When orthorhombic Sc<sub>3</sub>CoC<sub>4</sub> (Immm, No. 71) is calculated with r2SCAN meta-GGA, the total spin moment is 0.00 μB per formula unit.

When FeCoC2O6 (R-3) is calculated with DFT (PBE) (remark: another spin order may be lower), the total magnetic moment is 7.0 μB per formula unit.

We ran HSE03 on tetragonal Ba<sub>2</sub>VO<sub>4</sub> (I4/mmm, No. 139) (remark: other calculations of this phase find no net moment) and found that its total magnetic moment is 1.00 μB/formula unit.

We ran r2SCAN meta-GGA on orthorhombic Ba<sub>2</sub>CrN<sub>3</sub> (Cmcm, No. 63) and found that its net moment is 0.00 μB/formula unit.

When CuCo7 (P4/mmm) is calculated with DFT (PBEsol) (remark: another spin order may be lower), the magnetic moment is 11.50 μB/formula unit.

When tetragonal Mn<sub>2</sub>GeS<sub>4</sub> (I-42m, No. 121) is calculated with TASK, the magnetic moment per formula unit is 0.00 μB.

When KTi2F7 (P2/m) is calculated with r2SCAN+U, the total magnetic moment is 0.00 μB per formula unit.

We ran r2SCAN meta-GGA on WFe2 (Fd-3m) and found that its magnetic moment is 4.96 μB/formula unit.

We ran r2SCAN meta-GGA on monoclinic LiNd<sub>6</sub>O<sub>4</sub>(BO<sub>3</sub>)<sub>3</sub>F<sub>2</sub> (C2/c, No. 15) (remark: 4f moments left out) and found that its total spin moment per formula unit is 0.00 μB.

We ran r2SCAN+rVV10 on hexagonal Al(IO<sub>3</sub>)<sub>3</sub> (aluminum iodate) (P6<sub>3</sub>, No. 173) and found that its net moment per formula unit is 0.00 μB.

When NiVO4 (C2/c) is calculated with HSE06 hybrid DFT (remark: the magnetic order is undecided), the magnetic moment per formula unit is 0.00 μB.

When Rb3PaNp3S8 (R-3m) is calculated with r2SCAN+rVV10, the total magnetic moment per formula unit is 13.00 μB.